Calculated properties

DFT (r2SCAN) run on MAB phase Mn₂AlB₂ [Cmmm, #65], (001) surface, top layer AlB₂, then 2 Mn finished: E_vac − EF = 4.95 eV
r2SCAN+rVV10 with HSE06 band edges run on Ag1 Bi1 P2 S6 [P1̄, #2], missing bismuth atom (VBi), under the most favorable growth conditions for the defect (remark: further charges may be stable) finished: defect formation energy at the valence band maximum (q = +1) = 1.72 eV, defect formation energy at the valence band maximum (q = -1) = 2.64 eV, defect formation energy at the valence band maximum (q = -2) = 3.18 eV, defect formation energy at the valence band maximum (q = -3) = 3.96 eV
DFT (r2SCAN) run on Ga3Sn2 [R-3m] finished: 4s-projected local density of states at the Fermi level per eV per gallium atom = 0.078, 4p-projected local density of states at the Fermi level per eV per gallium atom = 0.32, 5s-projected local density of states at the Fermi level per eV per tin atom = 0.061, 5p-projected local density of states at the Fermi level per eV per tin atom = 0.46
r2SCAN+rVV10 run on Ac1 In1 Pb2 Te4 [I4̄m2, #119] finished: nearest-neighbour bond length d(Pb–Te) = 3.26 Å, nearest-neighbour bond length d(Ac–Te) = 3.30 Å, nearest-neighbour bond length d(In–Te) = 3.30 Å
DFT (r2SCAN) run on La2Hf2O7 [P21] finished: optical dielectric constant = 4.32, ionic contribution to the dielectric constant = 25.7, refractive index (RI) = 2.08, refractive index anisotropy (Δn) = 0.060, reflectance in the transparent region below the gap = 0.123, electronic contribution to the polarizability = 19.7 Å³ per formula unit
DFT (r2SCAN) run on Ag3 In1 O8 P2 [C2/m, #12], (112̄) surface finished: specific surface energy = 0.61 J/m²
DFT (r2SCAN) run on K1 Pd4 Pt4 Si8 [P4, #75] finished: bulk modulus B0 = 124 GPa
DFT (LDA) run on Rb2ZrBr5Cl [I4mm] (remark: doubtful: it includes the strain energy of another functional's geometry) finished: ΔEf = -1.94 eV/atom
DFT (r2SCAN) run on Hf2Ir3In2 [R-3m] finished: C11 = 276 GPa, C12 = 128 GPa, C13 = 119 GPa, C33 = 246 GPa, C44 = 53.1 GPa, C14 = 14.7 GPa
DFT (r2SCAN) run on Ni1 O3 Pt1 [P2₁/c, #14] (remark: without scattering by spins) finished: a-axis lattice thermal conductivity at 300 K (r2SCAN, phonon BTE) = 23.59 W/(m·K), lattice thermal conductivity along the b axis at 300 K (BTE, r2SCAN) = 19.65 W/(m·K), lattice contribution to the c-axis thermal conductivity at 300 K from Boltzmann transport theory at the r2SCAN level = 16.76 W/(m·K), isotopically pure average lattice thermal conductivity at 300 K (r2SCAN, BTE) = 20.22 W/(m·K), highest principal lattice thermal conductivity (LTC) at 300 K from an r2SCAN phonon BTE calculation = 23.64 W/(m·K)
r2SCAN+rVV10 run on amorphous 57SnO₂·27ZnO·16MgO (remark: a learned potential made the glass) finished: harmonic specific heat at 500 K = 0.503 J/(g K), harmonic specific heat at 600 K = 0.519 J/(g K)
DFT (r2SCAN) run on B3 Be5 Ta3 W1 [P6̄m2, #187] finished: ΔEf = -0.52 eV/atom
GW (G0W0 from r2SCAN) run on Ag2 Cl6 Re1 [Fm3̄m, #225] finished: theoretical bandgap energy = 1.96 eV
DFT (r2SCAN) run on As1 Fe1 Ti1 [P4/nmm, #129] finished: electronic DOS at the Fermi energy = 0.26 per eV per atom
DFT-PBEsol run on LiNdSe2 [R-3m] finished: ΔEf = -1.63 eV/atom
rVV10 run on P1 Se4 Y1 [P1̄, #2] finished: isotropic shear modulus μ (Hill approximation) = 11.28 GPa, Hill Young's modulus EH = 29.14 GPa, polycrystalline Poisson's ratio ν (Hill average) = 0.292
DFT (r2SCAN) run on ZrMoC2 [P63/mmc] finished: ΔEf = -0.53 eV/atom
DFT (r2SCAN) run on B1 Ir2 [Fdd2, #43] finished: 5d-projected local density of states at the Fermi level per eV per iridium atom = 1.13, 2p-projected local density of states at the Fermi level per eV per boron atom = 0.12
r2SCAN+rVV10 with HSE06 band edges run on 1L-tin diselenide/1L-indium monoselenide finished: conduction band offset of SnSe₂ with respect to InSe = -0.952 eV
r2SCAN+rVV10 run on Fm-3m Pt(111) on P-3m1 SrMg2As2(0001) finished: shortest interatomic distance across the interface = 2.51 Å, interface dipole Δ = 2.46 eV
DFT (r2SCAN) run on Cu7 La2 Zn3 [P2/m, #10] finished: theoretical bandgap energy = 0.00 eV
HSE06 on a learned potential's paths run on Ba2 Ca1 N4 W1 [Fddd, #70], diffusion of interstitial calcium, ion charge: 2, path: the easiest finished: migration energy barrier = 0.76 eV
r2SCAN+rVV10 run on RuSe [P4/nmm], 99Ru Mössbauer spectrum finished: chemical isomer shift of Ru relative to ruthenium metal = -0.56 mm/s, Mössbauer quadrupole coupling of ruthenium = 0.28 mm/s, electric field gradient Vzz at Ru = 3.65 ×10²¹ V/m², Ru-site field-gradient asymmetry parameter = 0.00
DFT (r2SCAN) run on In1 Rh1 Ru1 Sc1 [Pmmm, #47] finished: electron-phonon interaction constant λel-ph = 0.16, proportion of the total e-ph coupling strength λ carried by the three lowest-lying branches = 46 %, superconducting critical temperature Tc = 0.00 K, superconducting Tc from anisotropic theory = 0.00 K, phonon-enhanced Sommerfeld coefficient = 4.9 mJ/(K² mol of formula units), N(EF) for both spins = 0.44 per eV per atom
DFT (r2SCAN) run on La2 Pd1 Pt3 Sb4 [P4̄m2, #115] finished: per-atom electron population of the occupied Pt(5d) states = 9.1, band center ε_5d − EF of occupied Pt states = -3.89 eV, per-atom electron population of the occupied Sb(5s) states = 1.6, band center ε_5s − EF of occupied Sb states = -10.10 eV, per-atom electron population of the occupied Sb(5p) states = 3.4, band center ε_5p − EF of occupied Sb states = -4.03 eV
DFT (r2SCAN) run on Ag1 Li1 O4 Sr2 [P4/mmm, #123], -3% [001] uniaxial strain finished: lowest zone-centre optic mode frequency (negative when imaginary) = 113.2 cm⁻¹
DFT (r2SCAN) run on Hg1 Zr1 [P4/mmm, #123], hafnium at the zirconium position (HfZr), substitution level 1/16 finished: energy of substitution = 0.31 eV
DFT (r2SCAN) run on CsTa14Nb4W16S4 [P4/mmm] finished: electronic DOS g(EF) = 0.62 per eV per atom
PET-OMat-S (machine-learned potential) run on Fe3 Ir1 N1 [Pm3̄m, #221] finished: bulk modulus B0 = 161 GPa
DFT (r2SCAN) run on Ga1 Ir1 Pd1 Sn1 Sr1 [P4/nmm, #129] finished: electronic DOS at the Fermi energy = 0.45 per eV per atom
DFT-PBEsol run on α-CdSO4 [Pmn21] finished: lowest zone-centre optic mode frequency (negative when imaginary) = 62.78 cm⁻¹
r2SCAN+rVV10 shifted to the HSE06 gap run on Te2O3F3 [R-3] finished: direct absorption edge (α = 1 μm⁻¹) = 3.88 eV, theoretical absorption onset energy minus bandgap = 0.11 eV, direct absorption edge (α = 10 μm⁻¹) = 4.10 eV, α_direct at λ = 589 nm = 0.00 per μm, ideal solar conversion efficiency of a 0.5 micron thick PV cell without phonon-assisted absorption = 0.1 %